Simulation summary

Compound	Space group	Theory	Formation energy of a 5 nm nanoparticle from MLIP-relaxed slabs (no DFT relaxation) [eV atom⁻¹]
tetragonal Ru2O5	P42/mnm, No. 136	r2SCAN, with faces that a learned potential relaxed and DFT didn't	-0.850
monoclinic NdMnO4	P21/c, No. 14	r2SCAN, with faces that a learned potential relaxed and DFT didn't	-2.508